Simulation summary

crystal & space group & system & method & remark & result \\
\hline
alpha-CF4 & C2/c & at 1 GPa & rVV10 & - & calculated smallest valence-to-conduction band gap at the same k-point 9.263 eV \\
h-BN & - & complex of a missing nitrogen atom and aluminum substituting for boron (VN–AlB) & DFT (r2SCAN) & Al_B–v_N(-1) has rearranged away from the named sites & binding energy of the complex (isolated defects minus complex) for Al_B^{0} + v_N^{1-} -> (Al_B-v_N)^{1-} 3.27 eV \\
YZrInGa & P4mm & - & optB88-vdW & - & electronic DOS in a window of about ±0.2 eV centered on the Fermi energy 0.926 states/eV per atom \\
LaRhGa2 & Cmcm & - & DFT (r2SCAN) & - & unscreened intraband plasma energy 3.92 eV; lowest unscreened intraband plasma energy over electric-field directions 3.81 eV; energy of the lowest plasmon mode 13.69 eV; −ε1/ε2 at 633 nm 0.03; total solar absorptance of an opaque surface 43 %; T_lum (film thickness 10 nm) 24 % \\
Sr3Zn3Ga2 & Cmcm & - & DFT (r2SCAN) & - & volume 25 Å3/atom \\
VNi12Cu3 & P4/mmm & - & DFT (r2SCAN) & - & shortest Ni–Ni distance 2.46 angstrom; shortest V–Ni bond length 2.46 angstrom; shortest Ni–Cu bond length 2.47 angstrom \\
C9H14AgN3O5 & P-1 & - & hybrid DFT (HSE06) & - & calculated direct band gap 2.34 eV; calculated band gap including spin-orbit coupling 2.33 eV \\
PbO & Cmce & - & r2SCAN+rVV10 & - & layer exfoliation energy 22.7 meV/Å^2; E_exfol/atom 70 meV/atom; monolayer ionization energy 5.09 eV \\